Within DFT (PBEsol), Na6OPo2 (P-3m1) is found to have a calculated direct band gap of 0.817 eV. As measured, Mg3N2 (anti-bixbyite, Ia-3) has a band gap of 2.8 eV. Within LAK, Mg3N2 (P63/mmc) is found to have a calculated direct band gap of 2.218 eV.